First-principles data

Within PET-MAD-S 1.6 (machine-learned potential), Cd3AsP (Cmme, No. 67) is found to have a unit cell volume of 495.0 Å³, a number of atoms in the cell of 20 and a volume per atom of 24.75 Å³. Hg2SeTe (R3m) was studied in rev-vdW-DF2, where its unit cell volume (hexagonal axes) equals 395.4 Å³, its number of formula units Z equals 3 and its volume per atom equals 32.95 Å³.